Calculated properties

the In0.375Al0.5625Ga0.0625N/In0.375Al0.1875Ga0.4375N heterojunction on ZnO(0001) was studied in HSE06 + SOC, where its calculated first layer's gap equals 2.728 eV and its calculated second layer's gap equals 2.212 eV.